First-principles data

crystal  space group  system  functional  remark  result
glassy InGaZnO (atomic ratio In:Ga:Zn:O = 14.3:14.3:14.3:57.1)  -  Ru dopant on an In site (Ru_In)  HSE06  this method failed its lab check; a learned potential made the glass; often metastable  standard deviation over sites of the transition level above valence band (0/-1) 0.42 eV
orthorhombic perovskite NdScO₃  -  -  PBE  -  formation energy -3.47 eV/atom
orthorhombic Ca₂BN₂F  Pnma  -  r²SCAN  -  highest phonon frequency 1827 cm-1; mean phonon frequency 418 cm-1; Debye temperature of the mean phonon frequency 801 K; widest phonon gap 648 cm-1; zero point energy 77.7 meV/atom; isochoric specific heat at 298 K 0.814 J/(g K)
hexagonal Ti₂FeAl₃  P6₃/mmc  -  r²SCAN  metallic, and in good metals electrons carry most of the heat  bulk over shear modulus 1.27; longitudinal sound speed 7.76 km/s; transverse sound speed 4.81 km/s; mean sound speed 5.30 km/s; Debye temperature 640 K; minimum lattice thermal conductivity 1.6 W/(m K)
Cu2Al3  P-3m1  -  r²SCAN  -  rms displacement at 298 K (Cu, c) 0.079 Å; rms displacement at 298 K (Cu, perpendicular to c) 0.088 Å; rms displacement at 298 K (Al, c) 0.085 Å; rms displacement at 298 K (Al, perpendicular to c) 0.089 Å
K2NiF4-type Rb₂ZnF₄  -  -  evGW0  -  calculated band gap 9.16 eV
monoclinic MgVP₂O₇  C2  -  r2SCAN+U  -  bulk modulus 131 GPa
monoclinic PrTmS₃  P2₁/m  -  r²SCAN  -  nearest neighbours (Tm–S) 2.60 Å; nearest neighbours (Pr–S) 2.85 Å
monoclinic AuAlS₂  P2/c  -  r²SCAN  -  calculated least direct gap 1.69 eV; calculated band gap with spin-orbit coupling 0.80 eV
monoclinic BaY₄Si₅O₁₇  P2₁/m  O vacancy (V_O), site 2a at 0 0 0, in the growth that favours it most  r2SCAN with HSE06 band edges  further charges may be stable  formation energy with Fermi level at valence band top (charge +2) -6.70 eV; formation energy with Fermi level at valence band top (charge 0) 1.11 eV
Sr2TiPd4Sb3  P-4m2  -  r²SCAN  -  nearest neighbours (Pd–Sb) 2.66 Å; nearest neighbours (Ti–Pd) 2.66 Å; nearest neighbours (Sr–Sb) 3.40 Å
Al2GeO4F2  Pnma  -  r²SCAN  -  mean Bader basin volume (Al) 3.1 Å³; mean Bader basin volume (Ge) 7.5 Å³; mean Bader basin volume (O) 13.2 Å³; mean Bader basin volume (F) 12.4 Å³
triclinic AuTe₂S  P-1  -  r2SCAN+rVV10  -  absorption of a small sphere in water (400 to 700 nm) 11 μm²/μm³; absorption of a small sphere in water (700 to 1350 nm) 4.2 μm²/μm³
WRu2Be  Fm-3m  -  r²SCAN  -  states at the Fermi level 0.10 per eV per atom
monoclinic Ba₂CuAsO  P2₁/m  -  r2SCAN+rVV10  -  gap slope with pressure -11.4 meV/GPa; calculated gap slope with log volume 0.64 eV; calculated least direct gap slope with log volume 0.64 eV; hydrostatic bulk modulus 55.8 GPa
cubic Ca₃Co₄Sn₄  I-43m  -  r2SCAN with spin–orbit coupling  -  orbital moments (spins along a, Co) 0.079 μB
orthorhombic Tb₅Ni₂In₄  Pbam  -  r²SCAN  -  elastic constant (C11) 111 GPa; elastic constant (C12) 46.0 GPa; elastic constant (C13) 58.2 GPa; elastic constant (C22) 130 GPa; elastic constant (C23) 50.7 GPa; elastic constant (C33) 97.0 GPa
monoclinic Ag₄HgSi₂S₇  Cc  -  r²SCAN  -  energy above hull 3 meV/atom; cohesive energy 3.44 eV/atom; density 4.96 g/cm³; formation energy with spin-orbit coupling -0.442 eV/atom
chalcopyrite Ga₀.₅Al₀.₅As  -  As vacancy (V_As), in the growth that favours it most  r2SCAN with HSE06 band edges  further charges may be stable  formation energy with Fermi level at valence band top (charge +3) 1.98 eV; formation energy with Fermi level at valence band top (charge +2) 2.16 eV; formation energy with Fermi level at valence band top (charge +1) 2.24 eV; formation energy with Fermi level at valence band top (charge 0) 3.27 eV; formation energy with Fermi level at valence band top (charge -1) 4.17 eV; formation energy with Fermi level at valence band top (charge -2) 5.99 eV
monoclinic YIrZn₁₁  C2/m  -  r²SCAN  -  absorption of a small sphere in water (400 to 700 nm) 15 μm²/μm³; absorption of a small sphere in water (700 to 1350 nm) 3.7 μm²/μm³
Cs₂SnI₆ double perovskite  -  on the r2SCAN+rVV10 structure  HSE06 with spin-orbit coupling  -  calculated band gap 0.63 eV
SiGeSe2S2  P21  2 + 2 superlattice  DD-r2SCANH  -  calculated band gap 3.53 eV
orthorhombic InTiF₄  Pnma  -  r2SCAN+U  -  density 4.07 g/cm³; energy above competing phases 15 meV/atom
cubic ScZrF₆  Fm-3m  -  r²SCAN  -  mean interband ε2 from 800 to 2500 nm 0.30
triclinic Ge₄TeO₁₁  P-1  temperature: 300  r²SCAN  -  lattice thermal conductivity along c at 300 K by the Boltzmann equation in r2SCAN 14.51 W/(m K)
Pm-3m YbPd(110) on F-43m CdS(110)  -  -  r2SCAN+rVV10  -  shortest distance across 2.47 Å; interface dipole -1.25 eV
Sr2In  Cmcm  -  r²SCAN  -  formation energy -0.34 eV/atom
tetragonal Ti₉NbZn₂  P4/mmm  -  PBEsol  -  density of states within about 0.4 eV of the Fermi level 1.307 states/eV per atom
WSb2O6  P-1  -  r²SCAN  -  distance to the next valence band 0.05 eV
tetragonal YSc₂SiC  P4/mmm  -  MACE-MPA-0 (machine-learned potential)  -  volume 18.9 Å³/atom
tetragonal TiPtHg  P4/nmm  +3.6% shear strain between [100] and [001]  HSE06  -  calculated band gap 0.00 eV
monoclinic BaSn(AsO₄)₂  C2/m  -  r²SCAN  -  formation energy -1.92 eV/atom